HoTiGe (P4/nmm) / PET-OMat-S (machine-learned potential) / cell volume V 124.7 Å³ / number of formula units Z 2
Ti3MoPb2 (Cmmm, No. 65) / WC / unit cell volume 220.7 Å³ / number of atoms in the cell 12